Calculated properties

Sc2TiN3 (Immm) by r2SCAN => conventional cell volume (12 atoms) 127.5 Å³